Calculated properties

compound  space group  system  method  longest distance from Ge to its first shell of neighbours [Å]  strain normal to the (010) plane [%]
monoclinic C1 Ge2 Si4  Cm  -3% isotropic strain within the (010) plane  DFT (LDA)  2.362  1.877